* Ca$_3$Cu$_2$Pd$_7$ (R$\bar{3}$m): r2SCAN meta-GGA unscreened free-carrier plasma energy ħω_p 3.49 eV, smallest principal Drude plasma energy ħω_p 2.86 eV, first (lowest) plasmon energy 8.44 eV, −ε′/ε″ (633 nm) 0.41, solar absorptivity of the opaque material 39 %, daylight transmission at 10 nm thickness 27 %
* Al$_4$Pd$_5$Zn (P4/mmm): r2SCAN meta-GGA unscreened free-carrier plasma energy ħω_p 7.53 eV, smallest principal Drude plasma energy ħω_p 7.26 eV, first (lowest) plasmon energy 18.24 eV, −ε′/ε″ (633 nm) 3.7, solar absorptivity of the opaque material 24 %, daylight transmission at 10 nm thickness 68 %
* HfRhZr (P4/mmm): r2SCAN meta-GGA unscreened free-carrier plasma energy ħω_p 4.09 eV, smallest principal Drude plasma energy ħω_p 3.56 eV, first (lowest) plasmon energy 12.73 eV, solar absorptivity of the opaque material 41 %, daylight transmission at 10 nm thickness 17 %, hyperbolic bandwidth 0.00 eV
* LaCuGe (P63/mmc): r2SCAN meta-GGA unscreened free-carrier plasma energy ħω_p 1.90 eV, smallest principal Drude plasma energy ħω_p 1.01 eV, first (lowest) plasmon energy 13.59 eV, solar absorptivity of the opaque material 51 %, daylight transmission at 10 nm thickness 35 %, hyperbolic bandwidth 0.00 eV
* TiNbMoAl (P4mm): r2SCAN meta-GGA unscreened free-carrier plasma energy ħω_p 2.94 eV, smallest principal Drude plasma energy ħω_p 2.70 eV, first (lowest) plasmon energy 20.05 eV, solar absorptivity of the opaque material 40 %, daylight transmission at 10 nm thickness 13 %, hyperbolic bandwidth 0.00 eV
* NiRhSn$_4$ (P4/mmm): r2SCAN meta-GGA unscreened free-carrier plasma energy ħω_p 5.29 eV, smallest principal Drude plasma energy ħω_p 4.67 eV, first (lowest) plasmon energy 14.89 eV, solar absorptivity of the opaque material 40 %, daylight transmission at 10 nm thickness 18 %, hyperbolic bandwidth 0.00 eV
* ordered Rh$_2$As$_{0.8}$P$_{0.2}$ (R$\bar{3}$m): r2SCAN meta-GGA unscreened free-carrier plasma energy ħω_p 5.94 eV, smallest principal Drude plasma energy ħω_p 5.60 eV, first (lowest) plasmon energy 12.85 eV, solar absorptivity of the opaque material 42 %, daylight transmission at 10 nm thickness 26 %, hyperbolic bandwidth 0.00 eV
* Y3Zn2Al (P-3m1): r2SCAN meta-GGA unscreened free-carrier plasma energy ħω_p 3.17 eV, smallest principal Drude plasma energy ħω_p 3.10 eV, first (lowest) plasmon energy 12.94 eV, solar absorptivity of the opaque material 47 %, daylight transmission at 10 nm thickness 21 %, hyperbolic bandwidth 0.00 eV